First-principles data

cubic K4NaPu3O12 in Im-3m, No. 229 by r²SCAN → E_hull 0.0 meV/atom, cohesive energy per atom 4.91 eV per atom, calculated density 5.91 g/cm3, formation energy per atom including spin-orbit coupling -2.575 eV per atom
monoclinic CoCr2Se3S in Cm, No. 8 by r²SCAN → E_hull 43 meV/atom, cohesive energy per atom 3.90 eV per atom, calculated density 5.58 g/cm3
triclinic Na2LiP3O9·4H2O in P-1, No. 2 by r²SCAN → E_hull 26 meV/atom, cohesive energy per atom 4.38 eV per atom, calculated density 2.11 g/cm3
triclinic LaCe2I6 in P-1, No. 2 by r2SCAN+rVV10 → E_hull 37 meV/atom, cohesive energy per atom 3.95 eV per atom, calculated density 5.37 g/cm3, formation energy per atom including spin-orbit coupling -1.532 eV per atom